Calculated properties

Crystal & Space group & Method & Result \\
\hline
Ba$_{4}$YMg$_{5}$ intermetallic & P4/mmm & r²SCAN & shear modulus μ 13.2 GPa; Young's modulus (Y) 32.4 GPa; Poisson's ratio ν 0.23; ρ 3.28 g/cm³; K 20.0 GPa; universal elastic anisotropy index 1.9 \\
YBi$_{2}$SbO$_{8}$ & Cmmm & r²SCAN & shear modulus μ 65.9 GPa; Young's modulus (Y) 173 GPa; Poisson's ratio ν 0.31; ρ 7.34 g/cm³; K 150 GPa; universal elastic anisotropy index 2.0 \\
Y$_{4}$TeSe$_{3}$ & P6$_{3}$/mmc & r2SCAN+rVV10 & shear modulus μ 37.1 GPa; Young's modulus (Y) 96.7 GPa; Poisson's ratio ν 0.30; ρ 6.00 g/cm³; K 81.2 GPa; universal elastic anisotropy index 1.4 \\
calcium bismuth indium oxide Ca$_{2}$BiInO$_{6}$ & P2$_{1}$/c & r²SCAN & shear modulus μ 67.2 GPa; Young's modulus (Y) 174 GPa; Poisson's ratio ν 0.29; ρ 6.29 g/cm³; K 139 GPa; universal elastic anisotropy index 0.09 \\
Y$_{6}$Ru$_{5}$Rh intermetallic & Immm & r²SCAN & shear modulus μ 50.9 GPa; Young's modulus (Y) 134 GPa; Poisson's ratio ν 0.31; ρ 8.08 g/cm³; K 119 GPa; universal elastic anisotropy index 0.44 \\
CaMg$_{5}$ intermetallic & P$\bar{6}$2m & r²SCAN & shear modulus μ 13 GPa; Young's modulus (Y) 35 GPa \\
Ta6Co16Si7 & Fm-3m & r²SCAN & shear modulus μ 141 GPa; Young's modulus (Y) 355 GPa; Poisson's ratio ν 0.26; ρ 10.7 g/cm³; K 244 GPa; universal elastic anisotropy index 0.00 \\
Ti$_{5}$VMn$_{6}$ intermetallic & Immm & r²SCAN & shear modulus μ 58.8 GPa; Young's modulus (Y) 137 GPa; Poisson's ratio ν 0.16; ρ 6.26 g/cm³; K 66.9 GPa; universal elastic anisotropy index 0.13 \\
Pd6GeSb2 & P-62m & r²SCAN & shear modulus μ 24.7 GPa; Young's modulus (Y) 69.9 GPa; Poisson's ratio ν 0.42; ρ 10.5 g/cm³; K 136 GPa; universal elastic anisotropy index 0.76 \\
beryllium cadmium tin arsenide BeCdSn$_{2}$As$_{4}$ & I$\bar{4}$ & r2SCAN+rVV10 & shear modulus μ 34.0 GPa; Young's modulus (Y) 86.6 GPa; Poisson's ratio ν 0.27; ρ 5.51 g/cm³; K 63.6 GPa; universal elastic anisotropy index 0.55 \\
cobalt palladium oxide Co$_{2}$Pd$_{2}$O$_{7}$ & Fd$\bar{3}$m & r2SCAN+U & shear modulus μ 81.3 GPa; Young's modulus (Y) 212 GPa; Poisson's ratio ν 0.30; ρ 6.60 g/cm³; K 179 GPa; universal elastic anisotropy index 0.35 \\
Tl2RuO4 & Pnma & r2SCAN+U & shear modulus μ 7 GPa; Young's modulus (Y) 19 GPa \\
LaFe5 & P6/mmm & r²SCAN & shear modulus μ 47.8 GPa; Young's modulus (Y) 124 GPa; Poisson's ratio ν 0.30; ρ 7.25 g/cm³; K 99.3 GPa; universal elastic anisotropy index 0.24 \\
rubidium indium tungsten oxide RbInW$_{2}$O$_{8}$ & P2/c & r2SCAN+rVV10 & shear modulus μ 35 GPa; Young's modulus (Y) 93 GPa \\
Sr$_{2}$Au$_{3}$Al$_{4}$Sn intermetallic & P$\bar{4}$m2 & r²SCAN & shear modulus μ 31.4 GPa; Young's modulus (Y) 82.9 GPa; Poisson's ratio ν 0.32; ρ 7.52 g/cm³; K 76.5 GPa; universal elastic anisotropy index 0.21 \\
Pt$_{8}$Au intermetallic & Immm & r2SCAN+rVV10 & shear modulus μ 61 GPa; Young's modulus (Y) 169 GPa \\
Sc$_{4}$P$_{3}$S & Pm$\bar{3}$m & r²SCAN & shear modulus μ 75.1 GPa; Young's modulus (Y) 182 GPa; Poisson's ratio ν 0.21; ρ 3.42 g/cm³; K 105 GPa; universal elastic anisotropy index 0.29 \\
Mn$_{10}$Ge$_{3}$Si$_{3}$ & P$\bar{6}$2m & r²SCAN & shear modulus μ 76.4 GPa; Young's modulus (Y) 192 GPa; Poisson's ratio ν 0.25; ρ 6.65 g/cm³; K 129 GPa; universal elastic anisotropy index 0.46 \\
NiTiTeO6 & P-31c & r2SCAN+U & shear modulus μ 71.7 GPa; Young's modulus (Y) 185 GPa; Poisson's ratio ν 0.29; ρ 5.56 g/cm³; K 142 GPa; universal elastic anisotropy index 0.40 \\
NaV(SO$_{4}$)F$_{2}$ & P2$_{1}$/c & r2SCAN+U & shear modulus μ 17 GPa; Young's modulus (Y) 47 GPa \\
YMgGaSn intermetallic & Pmmm & r²SCAN & shear modulus μ 36.6 GPa; Young's modulus (Y) 91.5 GPa; Poisson's ratio ν 0.25; ρ 5.59 g/cm³; K 60.5 GPa; universal elastic anisotropy index 0.15 \\
Y$_{4}$MgRuZn$_{2}$ intermetallic & R$\bar{3}$m & r²SCAN & shear modulus μ 32.6 GPa; Young's modulus (Y) 84.1 GPa; Poisson's ratio ν 0.29; ρ 5.57 g/cm³; K 66.9 GPa; universal elastic anisotropy index 0.43 \\
Sr2NiIrIn4 & Amm2 & r²SCAN & shear modulus μ 29.9 GPa; Young's modulus (Y) 76.1 GPa; Poisson's ratio ν 0.27; ρ 7.70 g/cm³; K 52.6 GPa; universal elastic anisotropy index 0.89 \\
gadolinium copper oxide Gd$_{3}$CuO$_{6}$ & P$\bar{1}$ & GGA-PBEsol & shear modulus μ 56 GPa; Young's modulus (Y) 148 GPa \\